* hexagonal Li$_{6}$TiY$_{2}$ (P6/mmm): HSE06 magnetization M 0.20 μ_B/atom
* monoclinic Ga$_{3}$Ti$_{5}$ (C2/c), neutral titanium vacancy defect (VTi) (6-fold site), simulation box of 32 atoms: r²SCAN mean outward NN displacement Δr around the defect -0.083 Å, max. displacement of host atoms 0.229 Å